Simulation summary

InTi3 [No. 221], neutral indium-on-titanium antisite defect (In_Ti), 32-atom simulation cell by r²SCAN+SOC → near-Fermi-level density of states (DOS, window half-width ≈ 0.4 eV) 1.229 states/eV per atom
Pt3SrSi2 [No. 194], platinum-site gold (Au_Pt) (7-fold site), substituted fraction x = 1/18 by GGA-PBEsol (remark: doubtful) → near-Fermi-level density of states (DOS, window half-width ≈ 0.4 eV) 0.389 states/eV per atom
Pd9Nb2Y [No. 123], neutral niobium-on-palladium antisite defect (Nb_Pd) (site 3 of 4), 24-atom simulation cell by HSE → near-Fermi-level density of states (DOS, window half-width ≈ 0.4 eV) 0.308 states/eV per atom
Ti4La3CaO12 [No. 6], neutral oxygen vacancy (V_O) (site 2 of 8), 40-atom simulation cell by r²SCAN → near-Fermi-level density of states (DOS, window half-width ≈ 0.4 eV) 0.415 states/eV per atom
HfTiTa2Ge2 [I4mm], Pb substituting for Ta, 1 in 10 by HSE → near-Fermi-level density of states (DOS, window half-width ≈ 0.4 eV) 0.368 states/eV per atom
TiTaSi [P31m], Sb substituting for Si (6-fold site), 1 in 9 by HSEsol (remark: doubtful: the average over energy may be far from the value at the Fermi level itself, and can even change the other way) → near-Fermi-level density of states (DOS, window half-width ≈ 0.4 eV) 0.572 states/eV per atom
AlB2-type NbB2 [No. 191], niobium-site gold (Au_Nb), substituted fraction x = 1/8 by GGA-PBEsol → near-Fermi-level density of states (DOS, window half-width ≈ 0.4 eV) 0.315 states/eV per atom
Nb2ScB6 [No. 162], neutral boron vacancy (V_B), 54-atom simulation cell by OFR2 → near-Fermi-level density of states (DOS, window half-width ≈ 0.4 eV) 0.197 states/eV per atom
NiRhNb [No. 38] by r²SCAN+rVV10 → near-Fermi-level density of states (DOS, window half-width ≈ 0.4 eV) 0.663 states/eV per atom
C15 TiCo2 [Fd-3m] by DFT-LDA → near-Fermi-level density of states (DOS, window half-width ≈ 0.4 eV) 1.407 states/eV per atom
Sc10Ge3Te3 [No. 189] by BLYP → near-Fermi-level density of states (DOS, window half-width ≈ 0.4 eV) 0.839 states/eV per atom
Mg5Ir6Al [Immm] by HSE → near-Fermi-level density of states (DOS, window half-width ≈ 0.4 eV) 0.387 states/eV per atom
CaLa3Te4 [Cmmm], neutral Ca-on-La antisite (site 1 of 2), 32-atom cell by GGA-PBEsol → near-Fermi-level density of states (DOS, window half-width ≈ 0.4 eV) 0.548 states/eV per atom
SnCo4Nb8Sb3 [No. 8], (100)-plane biaxial strain: -3.6% by GGA-PBEsol → near-Fermi-level density of states (DOS, window half-width ≈ 0.4 eV) 0.902 states/eV per atom, strain energy 27.15 meV per atom, avg. in-plane stress (+ = tension) -7.902 GPa
K2TiRuO6 [Fm-3m], neutral O vacancy, 40-atom cell by GGA-PBEsol → near-Fermi-level density of states (DOS, window half-width ≈ 0.4 eV) 0.447 states/eV per atom
CoFe4 [No. 164], iron-site nickel (Ni_Fe) (site 3 of 4), 12.5% Ni doping by rMS-RPBEl → near-Fermi-level density of states (DOS, window half-width ≈ 0.4 eV) 1.035 states/eV per atom, spin polarization near the Fermi level -67.38 %, net spin magnetic moment per cell 23.01 Bohr magnetons, largest local magnetic moment (spin contribution) 2.683 Bohr magnetons
Sc4Ni6SnGe3 [Pm], at 3 GPa by GGA-PBEsol → near-Fermi-level density of states (DOS, window half-width ≈ 0.4 eV) 0.637 states/eV per atom
Ga5AgCa2 [No. 11] by r²SCAN → near-Fermi-level density of states (DOS, window half-width ≈ 0.4 eV) 0.290 states/eV per atom
BaAu6Si8 [R-3] by TM → near-Fermi-level density of states (DOS, window half-width ≈ 0.4 eV) 0.356 states/eV per atom
In3N2P [No. 156], indium-site silicon (Si_In) (site 3 of 6), substituted fraction x = 1/18 by GGA-PBEsol → near-Fermi-level density of states (DOS, window half-width ≈ 0.4 eV) 0.081 states/eV per atom
SnAg4Ba2Ge3 [No. 115], neutral tin vacancy (V_Sn), 40-atom simulation cell by r²SCAN+SOC → near-Fermi-level density of states (DOS, window half-width ≈ 0.4 eV) 0.493 states/eV per atom
Mn2Si3Ge [No. 38] by HSE12s → near-Fermi-level density of states (DOS, window half-width ≈ 0.4 eV) 0.340 states/eV per atom, spin polarization near the Fermi level 6.95 %, largest local magnetic moment (spin contribution) 3.089 Bohr magnetons
MoWNbTa [No. 93] by rev-vdW-DF2 → near-Fermi-level density of states (DOS, window half-width ≈ 0.4 eV) 0.726 states/eV per atom
MoHfSb [No. 139], molybdenum-site rhenium (Re_Mo), 25% Re doping by HSE → near-Fermi-level density of states (DOS, window half-width ≈ 0.4 eV) 0.360 states/eV per atom
W2C [No. 162], tungsten-site antimony (Sb_W), substituted fraction x = 1/18 by r²SCAN+D3(BJ)-ATM → near-Fermi-level density of states (DOS, window half-width ≈ 0.4 eV) 0.487 states/eV per atom
Pt5S4Se3Te3 [No. 156], neutral tellurium-on-sulfur antisite defect (Te_S) (site 3 of 4), 45-atom simulation cell by HSEsol → near-Fermi-level density of states (DOS, window half-width ≈ 0.4 eV) 0.171 states/eV per atom
AlPtNb6 [No. 200], neutral platinum-on-niobium antisite defect (Pt_Nb), 32-atom simulation cell by GGA-PBEsol → near-Fermi-level density of states (DOS, window half-width ≈ 0.4 eV) 1.041 states/eV per atom
Al6Ni3Co2Ru [No. 107], neutral aluminum vacancy (V_Al) (site 2 of 3), 24-atom simulation cell by HSE → near-Fermi-level density of states (DOS, window half-width ≈ 0.4 eV) 0.261 states/eV per atom, spin polarization near the Fermi level 10.65 %, net spin magnetic moment per cell 4.874 Bohr magnetons, largest local magnetic moment (spin contribution) 1.496 Bohr magnetons
HgCdSe2 [No. 123] by r²SCAN+SOC → near-Fermi-level density of states (DOS, window half-width ≈ 0.4 eV) 0.271 states/eV per atom
Cu2AuPd5 [No. 139], neutral interstitial carbon atom (C_i), 32-atom simulation cell by HISS → near-Fermi-level density of states (DOS, window half-width ≈ 0.4 eV) 0.434 states/eV per atom
PtTa2SiGe [No. 87] by GGA-PBEsol → near-Fermi-level density of states (DOS, window half-width ≈ 0.4 eV) 0.504 states/eV per atom
Bi2AuLa [No. 129], gold-site silver (Ag_Au), substituted fraction x = 1/8 by GGA-PBEsol → near-Fermi-level density of states (DOS, window half-width ≈ 0.4 eV) 0.409 states/eV per atom